Au2InTe3 in Cc was studied in r2SCAN meta-GGA, where its ωp,mid/ωp,max (principal values) equals 0.83, its α_sol (flat surface) equals 64 %, its T_vis (daylight, 10 nm thick film) equals 51 %, its −ε1/ε2 at 633 nm equals 0.00, its spectral reflectance at 633 nm equals 32 % and its variation of reflectance R with polarisation at 633 nm equals 5 points.
LaMg7Al5 in Imm2, #44 was studied in r2SCAN meta-GGA, where its ωp,mid/ωp,max (principal values) equals 0.78, its α_sol (flat surface) equals 23 %, its T_vis (daylight, 200 nm thick film) equals 0.00 %, its −ε1/ε2 at 555 nm equals 1.08, its spectral reflectance at 555 nm equals 76 % and its variation of reflectance R with polarisation at 555 nm equals 4 points.
Y3CSb in P4/mbm, #127 was studied in r2SCAN meta-GGA, where its ωp,mid/ωp,max (principal values) equals 0.84, its α_sol (flat surface) equals 54 %, its −ε1/ε2 at 1550 nm equals 0.00, its spectral reflectance at 1550 nm equals 50 % and its variation of reflectance R with polarisation at 1550 nm equals 5 points.
Within r2SCAN meta-GGA, In5Bi3 in I4/mcm is found to have an ωp,mid/ωp,max (principal values) of 1, an α_sol (flat surface) of 19 %, a T_vis (daylight, 10 nm thick film) of 14 %, a −ε1/ε2 at 633 nm of 1.23, a spectral reflectance at 633 nm of 82 % and a variation of reflectance R with polarisation at 633 nm of 4 points.
Sc4CoZn3 in P4/mmm, #123 was studied in r2SCAN meta-GGA, where its ωp,mid/ωp,max (principal values) equals 1, its α_sol (flat surface) equals 48 %, its T_vis (daylight, 200 nm thick film) equals 0.00 %, its −ε1/ε2 at 555 nm equals 0.00, its spectral reflectance at 555 nm equals 43 % and its variation of reflectance R with polarisation at 555 nm equals 0 points.
Ge2Te3 in P-31m was studied in r2SCAN meta-GGA, where its ωp,mid/ωp,max (principal values) equals 1, its α_sol (flat surface) equals 58 %, its −ε1/ε2 at 1550 nm equals 0.00, its spectral reflectance at 1550 nm equals 49 % and its variation of reflectance R with polarisation at 1550 nm equals 8 points.
CaBi2 in Cmcm was studied in r2SCAN meta-GGA, where its ωp,mid/ωp,max (principal values) equals 0.91, its α_sol (flat surface) equals 34 %, its T_vis (daylight, 10 nm thick film) equals 26 %, its −ε1/ε2 at 633 nm equals 0.36, its spectral reflectance at 633 nm equals 63 % and its variation of reflectance R with polarisation at 633 nm equals 13 points.
TiAsTe in Immm, #71 was studied in r2SCAN meta-GGA, where its ωp,mid/ωp,max (principal values) equals 0.74, its α_sol (flat surface) equals 47 %, its T_vis (daylight, 200 nm thick film) equals 0.00 %, its −ε1/ε2 at 555 nm equals 0.00, its spectral reflectance at 555 nm equals 49 % and its variation of reflectance R with polarisation at 555 nm equals 7 points.